Calculated properties

V4CoRh4 (I4/mmm) | r²SCAN | volume of the unit cell 237.8 Å³ | number of formula units Z 2 | volume per atom 13.21 Å³
PrV2CSb (#63) | PBE | volume of the unit cell 363.0 Å³ | number of atoms in the cell 20 | volume per atom 18.15 Å³
Mg3Y2Cu2 (Cmmm) | rev-vdW-DF2 | volume of the unit cell 312.7 Å³ | number of atoms in the cell 14
MgBe2N2 (#164) | r²SCAN | volume of the unit cell (5 atoms) 37.85 Å³ | volume per atom 7.570 Å³